Computed values

Crystal & Symmetry & System & Functional & Remark & Result \\
\hline
CaSrS2O8 & R-3, #148 & - & DFT (r2SCAN) & - & crystal density 3.439 g cm⁻³; average nearest-neighbour interatomic distance 1.663 Å; a 4.957 Å; lattice parameter c 21.77 Å; ⟨d⟩ from the Ca site to its 6 NNs 2.371 Å \\
Zn2Sr & P4/nmm, #129 & - & DFT (r2SCAN) & - & crystal density 4.900 g cm⁻³; average nearest-neighbour interatomic distance 2.834 Å; a 4.474 Å; lattice parameter c 7.393 Å; ⟨d⟩ from the Zn site to its 4 NNs 2.613 Å \\
Ta2VCo2Ru & C2/m & - & DFT (r2SCAN) & - & crystal density 12.80 g cm⁻³; average nearest-neighbour interatomic distance 2.515 Å; a 8.157 Å; unit-cell edge length b 4.929 Å; lattice parameter c 4.812 Å; lattice angle β of the conventional cell 122.1 ° \\
amorphous Zr36Hf33Ta31 oxide & - & - & r2SCAN+rVV10 & a learned potential made the glass & mass per unit volume 7.478 g cm⁻³; tensile modulus 123.202 GPa; average number of nearest neighbors per cation 6.212; bond length (mean) 2.077 Å; formation energy E_f -3.465 eV atom⁻¹ \\
NiPdSi2 & P21/m & - & DFT (r2SCAN) & - & crystal density 6.86 g cm⁻³; ΔE vs. competing phases 38 meV atom⁻¹; E_coh 4.99 eV atom⁻¹; density of states at the Fermi level 0.32 per eV per atom \\
TiMoPt2 & Pmmm & - & DFT (r2SCAN) & - & crystal density 14.64 g cm⁻³; ΔE vs. competing phases 89 meV atom⁻¹; E_coh 6.07 eV atom⁻¹; density of states at the Fermi level 0.62 per eV per atom \\
Bi5Y & Cmmm, #65 & - & r2SCAN+rVV10 & - & crystal density 10.3 g cm⁻³ \\
KNbS2 & P63/mmc & - & DFT (r2SCAN) & - & crystal density 4.04 g cm⁻³; ΔE vs. competing phases -6 meV atom⁻¹; E_coh 4.68 eV atom⁻¹ \\
TmNb3MoS8 & Cmcm & - & DFT (r2SCAN) & - & crystal density 5.14 g cm⁻³; ΔE vs. competing phases -21 meV atom⁻¹ \\
LiFe2Al & I4/mmm & - & DFT (r2SCAN) & - & crystal density 4.87 g cm⁻³; ΔE vs. competing phases 190 meV atom⁻¹; E_coh 3.61 eV atom⁻¹; density of states at the Fermi level 0.48 per eV per atom \\
Cu8Ag & R-3, #148 & - & DFT (r2SCAN) & - & crystal density 9.345 g cm⁻³; average nearest-neighbour interatomic distance 2.534 Å; a 4.483 Å; lattice parameter c 18.88 Å; shortest Ag–X distance (X any atom) 2.588 Å \\
amorphous Zr60La40 oxide & - & - & r2SCAN+rVV10 & a learned potential made the glass & mass per unit volume 5.763 g cm⁻³; tensile modulus 105.705 GPa; average number of nearest neighbors per cation 6.490; bond length (mean) 2.283 Å; formation energy E_f -3.710 eV atom⁻¹ \\
amorphous Sb45Ge25Te16Se14 & - & - & r2SCAN+rVV10 & a learned potential made the glass & volumetric mass density 5.66 g cm⁻³ \\
ZnZrN2 & Pna21 & - & DFT (r2SCAN) & - & crystal density 5.66 g cm⁻³; ΔE vs. competing phases 59 meV atom⁻¹; E_coh 5.25 eV atom⁻¹ \\
Pt2ZrSe3Te3 & P3m1, #156 & - & r2SCAN+D3(BJ) & - & crystal density 8.326 g cm⁻³; average nearest-neighbour interatomic distance 2.669 Å; a 3.849 Å; lattice parameter c 17.11 Å; ⟨d⟩ from the Zr site to its 6 NNs 2.880 Å \\
ScHf5N6 & C2/m & - & DFT (r2SCAN) & - & crystal density 12.26 g cm⁻³; ΔE vs. competing phases 14 meV atom⁻¹; E_coh 7.35 eV atom⁻¹; density of states at the Fermi level 0.28 per eV per atom \\
amorphous Ag15Ge9Te56S20 & - & - & r2SCAN+rVV10 & a learned potential made the glass & volumetric mass density 5.63 g cm⁻³ \\
ordered WGe0.5Si1.5 & P4/nmm, #129 & - & DFT (r2SCAN) & - & crystal density 10.50 g cm⁻³; ΔE vs. competing phases 42 meV atom⁻¹; E_coh 5.83 eV atom⁻¹; density of states at the Fermi level 0.07 per eV per atom \\
Al2O3-Y2O3-SrO glass (molar ratio 47.4:28.1:24.6) & - & - & r2SCAN+rVV10 & a learned potential made the glass & volumetric mass density 3.97 g cm⁻³ \\
Fe4ThYB4 & P4/mmm, #123 & no spin & DFT (r2SCAN) & - & crystal density 7.75 g cm⁻³; E_coh 5.60 eV atom⁻¹; density of states at the Fermi level 0.894 per eV per atom \\
ordered Ti5Ge2.5Si0.5 & I422, #97 & - & DFT (r2SCAN) & - & crystal density 5.75 g cm⁻³; ΔE vs. competing phases 20 meV atom⁻¹; E_coh 5.17 eV atom⁻¹; density of states at the Fermi level 0.57 per eV per atom \\
LaCaN3 & I41md, #109 & - & DFT (r2SCAN) & - & crystal density 4.87 g cm⁻³; ΔE vs. competing phases 13 meV atom⁻¹; E_coh 5.06 eV atom⁻¹ \\
Nb3S2 & Pnma, #62 & - & r2SCAN+rVV10 & - & crystal density 7.25 g cm⁻³; ΔE vs. competing phases 78 meV atom⁻¹; E_coh 6.17 eV atom⁻¹; density of states at the Fermi level 0.43 per eV per atom \\
B0.51Si0.49ON0.49 glass & - & - & r2SCAN+rVV10 & a learned potential made the glass & mass per unit volume 2.215 g cm⁻³; tensile modulus 75.460 GPa; average number of nearest neighbors per cation 3.436; bond length (mean) 1.553 Å; formation energy E_f -2.080 eV atom⁻¹ \\